First-principles data

ErTaO4 [P2/c] was studied in r2SCAN, where its conduction-band effective mass at 36° from the c axis equals 1.3 m0, its effective mass of conduction electrons along a direction inclined 36° to the reciprocal lattice vector a* equals 2.6 m0 and its electron effective mass along the b axis equals 2.9 m0.
Within r2SCAN, AgPtF6 [C2/m] is found to have a me*[001] of 2.9 m0 and an electron effective mass along the b axis of 9.8 m0.
CaAgBiSe3 [P21/m] was studied in r²SCAN+rVV10, where its electron effective mass along the b axis equals 0.15 m0, its effective electron mass at 3° to the a direction equals 0.38 m0 and its electron effective mass along a direction 3° from the reciprocal axis c* equals 4.2 m0.
Within r²SCAN+rVV10, boron thiophosphate (BPS4) [P222] is found to have an electron effective mass along the b axis of 1.6 m0, a me*[100] of 4.1 m0 and a me*[001] of 7.0 m0.
Within r²SCAN+rVV10, ZrGe2F8 [C2/m] is found to have an electron effective mass along a direction 7° from [10−1] of 1.2 m0, an electron effective mass along a direction 26° from [101] of 4.5 m0 and an electron effective mass along the b axis of 31 m0.
Sr2BiInTe5 [Cmc21] was studied in r²SCAN+rVV10, where its me*[100] equals 0.14 m0, its me*[001] equals 0.24 m0 and its electron effective mass along the b axis equals 0.53 m0.
Within r2SCAN, Na3Gd(BO3)2 [P21/c] is found to have an electron effective mass along a direction 16° from the reciprocal axis c* of 0.71 m0, an effective electron mass at 16° to the a direction of 0.76 m0 and an electron effective mass along the b axis of 0.81 m0.
Within r²SCAN+rVV10, Na3BaSr2BiAs2 [Amm2] is found to have a me*[100] of 0.14 m0, a me*[001] of 0.22 m0 and an electron effective mass along the b axis of 0.24 m0.
Fr2Ni3S4 [Fmmm] was studied in r²SCAN+rVV10, where its me*[100] equals 0.69 m0, its electron effective mass along the b axis equals 1.4 m0 and its me*[001] equals 2.7 m0.
Th(SeO3)2 [P21/c] was studied in r2SCAN, where its electron effective mass along the b axis equals 3.7 m0, its conduction-band effective mass at 17° from the c axis equals 5.0 m0 and its effective mass of conduction electrons along a direction inclined 17° to the reciprocal lattice vector a* equals 13 m0.
Within r²SCAN+rVV10, C6H6Li2O6 [C2/m] is found to have an electron effective mass along the b axis of 2.8 m0, an effective mass of conduction electrons along a direction inclined 13° to the reciprocal lattice vector a* of 4.8 m0 and a conduction-band effective mass at 13° from the c axis of 11 m0.
Within r2SCAN, Pr3WO6Cl3 [P63/m] is found to have a me* in the ab plane of 25 m0 and a me*[001] of 1.8 m0.
Within r²SCAN+U+rVV10, FeInO2Cl2 [Pmm2] is found to have a me*[100] of 3.4 m0 and an electron effective mass along the b axis of 12 m0.
Ca2AlMoO5 [Cc] was studied in r²SCAN+U, where its effective mass of conduction electrons along a direction inclined 16° to the reciprocal lattice vector a* equals 0.40 m0, its conduction-band effective mass at 16° from the c axis equals 0.57 m0 and its electron effective mass along the b axis equals 0.61 m0.
Ba3Sr3Sb2P4 [P-62m] was studied in r²SCAN+rVV10, where its me* in the ab plane equals 4.4 m0 and its me*[001] equals 0.086 m0.
SrIr2O6 [P-31m] was studied in r2SCAN, where its me* in the ab plane equals 2.8 m0 and its me*[001] equals 3.9 m0.
Within r²SCAN+U, Sr3CrSbO7 [I4mm] is found to have a me* in the ab plane of 0.55 m0 and a me*[001] of 0.80 m0.
Within r2SCAN, VAsO4 [Pnna] is found to have an electron effective mass along the b axis of 2.2 m0, a me*[001] of 2.7 m0 and a me*[100] of 2.9 m0.
Within r²SCAN+rVV10, magnesium thiochromite (MgCr2S4) [P-3m1] is found to have a me* in the ab plane of 1.3 m0 and a me*[001] of 2.3 m0.
Within r²SCAN+rVV10, C12H12N4S2 [P21/c] is found to have an effective electron mass at 6° to the a direction of 1.9 m0, an electron effective mass along the b axis of 2.1 m0 and an electron effective mass along a direction 6° from the reciprocal axis c* of 6.8 m0.
Within r2SCAN, Sr2ZnMoO6 [P21/c] is found to have an electron effective mass along the b axis of 1.9 m0, an effective electron mass at 4° to the a direction of 2.1 m0 and an electron effective mass along a direction 4° from the reciprocal axis c* of 2.5 m0.
K3LuCl6 [R-3] was studied in r²SCAN+rVV10, where its me* in the ab plane equals 0.49 m0 and its me*[001] equals 0.65 m0.
Within r²SCAN+rVV10, K2SrI2Cl2 [I4/mmm] is found to have a me* in the ab plane of 0.38 m0 and a me*[001] of 0.41 m0.
Within r²SCAN+rVV10, C22H19NOSe [P1] is found to have an effective electron mass at 6° to the a direction of 5.4 m0, an electron effective mass at 9° from the b axis of 15 m0 and an electron effective mass along a direction 9° from the reciprocal axis c* of 42 m0.